At the r²SCAN level, a-SiO2/(Ta,P)O_x/a-HfO2 (Ta:P = 75:25 in the interlayer) (remark: a learned potential made the glass) shows an additional thickness of 3.46 angstrom and a formation energy per cation from the crystalline oxide of -0.118 eV.